Within HSE06 hybrid DFT, Zr3ScSb2 (P-4m2, #115) is found to have a unit cell volume of 133.5 Å³ and a number of formula units Z of 1.

Within rVV10, C18H22Al2O4Se2 (P-1) (remark: doubtful: the cell isn't fully relaxed) is found to have a unit cell volume (48 atoms) of 516.4 Å³.

Within AM05, La2Rh2AlSi (P4mm, #99) is found to have a unit cell volume (6 atoms) of 127.4 Å³ and a volume per atom of 21.24 Å³.

Within DFT (PBEsol), epsilon-nickel nitride is found to have a unit cell volume of 76.03 Å³, a number of atoms in the cell of 8 and a volume per atom of 9.504 Å³.

Within r2SCAN meta-GGA, Y3TaN4 (Cmmm, #65) is found to have a unit cell volume of 211.8 Å³ and a number of atoms in the cell of 16.

BeZnS2 (Pmc21, #26) was studied in r2SCAN meta-GGA, where its unit cell volume equals 135.1 Å³ and its number of atoms in the cell equals 8.

Within DFT (PBEsol), Na2CaBr4 (C2/m) is found to have a unit cell volume (Z = 2) of 416.9 Å³.

Within r2SCAN meta-GGA, Ni5Au2Sb (I4/mmm, #139) is found to have a unit cell volume of 212.4 Å³ and a number of atoms in the cell of 16.

Within r2SCAN meta-GGA, YOs2Si2 (I4/mmm) is found to have a unit cell volume (10 atoms) of 166.8 Å³.

Within r2SCAN meta-GGA, YPd2O4 (I41/a, #88) is found to have a unit cell volume (Z = 4) of 330.4 Å³.

Within PET-OMat-S (machine-learned potential), SnSi7 (R-3m, #166) is found to have a unit cell volume (hexagonal axes) of 1053 Å³ and a number of formula units Z of 6.

CaYPdAg (F-43m, #216) was studied in MACE-MPA-0 (machine-learned potential), where its unit cell volume (16 atoms) equals 370.4 Å³.

Sr2Pd2In (C2/c) was studied in r2SCAN meta-GGA, where its unit cell volume (20 atoms) equals 514.0 Å³.

Rb2ZnH4 (I4/mmm, #139) was studied in AM05, where its unit cell volume (14 atoms) equals 232.3 Å³.

Na2TlScI6 (R3) was studied in r2SCAN+rVV10, where its unit cell volume (hexagonal axes, 30 atoms) equals 1153 Å³.

Within DFT (PBEsol), MgZnO2 (P3m1, #156) is found to have a unit cell volume of 47.31 Å³, a number of formula units Z of 1 and a volume per atom of 11.83 Å³.